DFT results

KTiTe2 in R3m, No. 160 | PBEsol+DMFT | γel: 26.836 mJ/(mol K²)
Pt3VSe2Te6 in P3m1, No. 156 | PBEsol+DMFT | γel: 24.55 mJ/(mol K²)
ordered HfZr0.25Ti0.75O in Cm, No. 8, +1.6% biaxial strain parallel to (010), zero out-of-plane strain | PBEsol+DMFT | γel: 2.310 mJ/(mol K²)
NiPd2Tl in P4/mmm, No. 123 | PBEsol+DMFT | γel: 69.56 mJ/(mol K²)
ScFe4As2 in P42/mnm | PBEsol+DMFT | γel: 50.911 mJ/(mol K²)
FeIr3 in Pm-3m, No. 221, +1.6% [001] uniaxial strain, lateral dimensions fixed | PBEsol+DMFT | γel: 15.676 mJ/(mol K²)
hexagonal Ti3Sn | PBEsol+DMFT | γel: 14.492 mJ/(mol K²)
SrCo2GeP in I4mm, No. 107, (100) surface, 3.8 Å thick film | PBEsol+DMFT | γel: 9.940 mJ/(mol K²)